Calculated properties

Calculations on Fe2 O1 S2 Sr1 (space group Pmmn) with Boltzmann equation in r2SCAN (remark: without scattering by spins) yield a r2SCAN Boltzmann-transport lattice thermal conductivity anisotropy (highest/lowest direction) at 300 K of 1.46, a lowest directional κ_L at 300 K (r2SCAN, phonon BTE) of 3.75 W/m-K and an average κ_L (r2SCAN, 300 K) of 4.36 W/m-K.

Calculations on Mg3 S1 Se2 (space group Cc) with Boltzmann equation in r2SCAN+rVV10 yield a r2SCAN Boltzmann-transport lattice thermal conductivity anisotropy (highest/lowest direction) at 300 K of 1.21, a lowest directional κ_L at 300 K (r2SCAN, phonon BTE) of 11.11 W/m-K, an average frequency-normalised phonon linewidth at 300 K (Boltzmann transport, r2SCAN) of 0.77 %, an average lattice thermal conductivity at 300 K from the Boltzmann transport equation with r2SCAN of 12.29 W/m-K and an orientationally averaged lattice contribution to the thermal conductivity for a crystallite size of 20 nm at 300 K (vdW-corrected r2SCAN) of 2.95 W/m-K.

Calculations on ScCrO3 (space group Pnma) with Boltzmann equation in r2SCAN (remark: without scattering by spins) yield a r2SCAN Boltzmann-transport lattice thermal conductivity anisotropy (highest/lowest direction) at 300 K of 1.33, a lowest directional κ_L at 300 K (r2SCAN, phonon BTE) of 5.38 W/m-K and an average lattice thermal conductivity at 300 K from the Boltzmann transport equation with r2SCAN of 6.20 W/m-K.

Calculations on Cd1 Cu2 S2 Sn1 Te2 (space group Fmm2) with Boltzmann equation in r2SCAN (remark: without scattering by electrons) yield a r2SCAN Boltzmann-transport lattice thermal conductivity anisotropy (highest/lowest direction) at 300 K of 1.48, a lowest directional κ_L at 300 K (r2SCAN, phonon BTE) of 2.84 W/m-K and an average lattice thermal conductivity at 300 K from the Boltzmann transport equation with r2SCAN of 3.56 W/m-K.